According to r2SCAN+rVV10, K3CdBr5 (I4/mcm, #140) has a hole mass (in the ab plane) of 3.1 m_e and a hole mass (along c) of 6.6 m_e.

According to r2SCAN+rVV10, CrSbS4 (C2/m, #12) has a hole mass (along a) of 0.52 m_e, a hole mass (along b) of 2.8 m_e and a hole mass (normal to the ab plane) of 9.4 m_e.

At the r²SCAN level, Ca2GaIrO6 (P21/c, #14) shows a hole mass (at 17° from the normal to the bc plane) of 7.2 m_e, a hole mass (at 17° from c) of 13 m_e and a hole mass (along b) of 19 m_e.

According to r2SCAN+rVV10, BaPdH2Cl8 (P-1) has a hole mass (at 10° from a) of 3.1 m_e and a hole mass (at 4° from c) of 12 m_e.

At the r2SCAN+rVV10 level, C21H15BrO (Cc, #9) shows a hole mass (at 9° from c) of 40 m_e and a hole mass (at 9° from the normal to the bc plane) of 50 m_e.

According to r2SCAN+rVV10, BiScSe3 (P21/m, #11) has a hole mass (normal to the ab plane) of 0.29 m_e, a hole mass (along b) of 0.97 m_e and a hole mass (along a) of 1.1 m_e.

According to r2SCAN+rVV10, C2H6CdCl2N10 (P21/c, #14) has a hole mass (at 18° from c) of 11 m_e, a hole mass (along b) of 20 m_e and a hole mass (at 18° from the normal to the bc plane) of 23 m_e.

At the r²SCAN level, HgCdGe2O6 (C2/c, #15) shows a hole mass (at 6° from the normal to the ab plane) of 2.3 m_e, a hole mass (at 6° from a) of 5.3 m_e and a hole mass (along b) of 6.3 m_e.

According to r2SCAN+rVV10, Rb3Dy2HoS6 (C2/m, #12) has a hole mass (along b) of 0.64 m_e, a hole mass (along a) of 0.64 m_e and a hole mass (normal to the ab plane) of 4.5 m_e.

At the r²SCAN level, CsRbBeF4 (P21/m, #11) shows a hole mass (along b) of 3.6 m_e and a hole mass (at 29° from the normal to the bc plane) of 45 m_e.

According to r²SCAN, K2PtPu3O12 (P1, #1) has a hole mass (at 10° from [101]) of 1.1 m_e, a hole mass (at 10° from [10−1]) of 2.8 m_e and a hole mass (normal to the ac plane) of 23 m_e.

According to r2SCAN+rVV10, K3Y3TeS8 (R-3m, #166) has a hole mass (in the ab plane) of 0.82 m_e and a hole mass (along c) of 7.6 m_e.

At the r²SCAN level, HfTiCo2Bi2 (Pm) shows a hole mass (along a) of 0.85 m_e, a hole mass (along b) of 0.90 m_e and a hole mass (normal to the ab plane) of 0.94 m_e.

According to r2SCAN+rVV10, C7H16N2O4 (P21, #4) has a hole mass (at 15° from the normal to the ab plane) of 8.1 m_e, a hole mass (at 15° from a) of 19 m_e and a hole mass (along b) of 23 m_e.

At the r2SCAN+U level, Co2(SO4)3 (P-1, #2) shows a hole mass (at 9° from [11−1]) of 9.4 m_e, a hole mass (at 17° from c) of 16 m_e and a hole mass (at 10° from [1−10]) of 23 m_e.

At the r2SCAN+U level, CoMnPa2O8 (I-4, #82) shows a hole mass (in the ab plane) of 2.1 m_e and a hole mass (along c) of 2.6 m_e.